Computed values

Calculations on AgMg₂O₆W (space group P2₁/c, No. 14) with r2SCAN yield a shear modulus of elasticity of 68.5 GPa, a Young's modulus E of 176 GPa, a Poisson's ratio ν of 0.29, a crystal density of 6.41 g/cm^3, a bulk modulus of 131 GPa and a universal elastic anisotropy (AU) of 0.29.
With r2SCAN+SOC, we obtain for Y2In (space group P63/mmc) a DOS within ~0.2 eV of EF of 1.286 states/eV per atom.
Calculations on Sn₄Zr₅ (space group P6₃/mcm, No. 193) with r2SCAN yield a zirconium 4d density of states at the Fermi energy per eV per zirconium atom of 0.70, a tin 5s density of states at the Fermi energy per eV per tin atom of 0.010 and a tin 5p density of states at the Fermi energy per eV per tin atom of 0.14.
With r2SCAN with spin–orbit coupling, we obtain for valence-band holes in BaO₃Te (space group P2₁/m, No. 11) a Seebeck coefficient at 900 K and a carrier concentration of 1e+18 cm⁻³ of 783 μV/K, a Seebeck coefficient at 900 K and a carrier concentration of 1e+19 cm⁻³ of 584 μV/K, a Seebeck coefficient at 900 K and a carrier concentration of 1e+20 cm⁻³ of 386 μV/K and a Seebeck coefficient at 900 K and a carrier concentration of 1e+21 cm⁻³ of 185 μV/K.
With r2SCAN, we obtain for AlCo₃Si₅ (space group C2/c, No. 15) a stiffness matrix element C11 of 259 GPa, a stiffness matrix element C12 of 152 GPa, a stiffness matrix element C13 of 130 GPa, a stiffness matrix element C22 of 252 GPa, a stiffness matrix element C23 of 143 GPa and a stiffness matrix element C33 of 270 GPa.
Calculations on AuSe3 (space group Pnma) with r2SCAN+rVV10 yield a lightness (L*) of 65, an a* value of 4, a b* of -2 and a colour coordinate C* (CIELAB) of 4.
With r2SCAN, we obtain for LaPdAs2 (space group P4/nmm) a Pd–As nearest-neighbor distance of 2.55 Å, a NN As–As separation of 2.92 Å and a La–As nearest-neighbor distance of 3.16 Å.
With r2SCAN, we obtain for Pt₂Re (space group Cmcm, No. 63) a min. optical phonon freq. at Γ (imag. as negative) of 96.87 cm-1.